| Crystal | Symmetry | Functional | Remark | Result |
|---|---|---|---|---|
| Fe2Co3Ge | P-3m1 | r2SCAN | - | energy above the ground-state hull 5 meV atom⁻¹; crystal binding energy relative to isolated atoms 4.77 eV/atom; total DOS at the Fermi energy 0.17 per eV per atom; unrenormalized Sommerfeld coefficient γ0 2.40 mJ/(mol K²); mass density 8.62 g cm⁻³ |
| amorphous B0.902N0.098:H (18 at.% H, 2.446 g/cm3) | - | r2SCAN+rVV10 | a learned potential made the glass; the glass is under strong stress | vibrational entropy at room temperature 0.692 k_B per atom; phonon zero-point energy 163 meV atom⁻¹ |
| La-Pt-Ga compound LaPtGa5 | P4/mmm, No. 123 | r2SCAN | - | energy above the ground-state hull 110 meV atom⁻¹; crystal binding energy relative to isolated atoms 4.00 eV/atom; total DOS at the Fermi energy 0.39 per eV per atom; unrenormalized Sommerfeld coefficient γ0 6.37 mJ/(mol K²); mass density 8.18 g cm⁻³; formation energy with SOC -0.599 eV/atom |
| GeMgN2 | P3m1, No. 156 | r2SCAN | - | entropy at 298.15 K 59.32 J/(mol K) |